Simulation summary

Within DD-r²SCANH, beryllium metaphosphate (BeP2O6) [#121] is found to have a calculated bandgap of 11.4 eV. Within r²SCANh, Co2P3O10 [P21/m] is found to have a calculated bandgap of 0.9 eV. Within HSE06, RbKNa2Te4 [#187] is found to have a calculated bandgap of 0.8 eV. Within PBE+D3(BJ), a Ga2NP(11-20) slab [#156] (d_slab = 7.0 Å) is found to have a calculated bandgap of 1.1 eV. Li2TiBr6 [#162] was studied in HSE06, where its calculated bandgap equals 2.2 eV. Within PBE, disodium oxide (Na2O) [#225] is found to have a calculated bandgap of 1.9 eV. LiSr2RhH6 [#225] was studied in PBEsol, where its calculated bandgap equals 0.0 eV. Cs2PoF6 [#12] was studied in HSE06, where its calculated bandgap equals 6.5 eV. Lu3SeSF5 [#160] was studied in HSE06, where its calculated bandgap equals 3.3 eV. Within HSE06, RbSc3O5 [#187] is found to have a calculated bandgap of 4.7 eV. Ba2Hg2Te3F2 [I-4m2] was studied in HSE06, where its calculated bandgap equals 1.3 eV. A two-dimensional structure of InGaSSe (in-plane uniaxial ε = +2.4%, ⊥ shortest lattice translation) was studied in PBEsol+D3(BJ), where its calculated bandgap equals 1.2 eV.